DFT results

According to DFT (PBEsol), ScNb2O6 [P2_1] has a unit cell volume of 211.7 Å³ and a number of formula units Z of 2.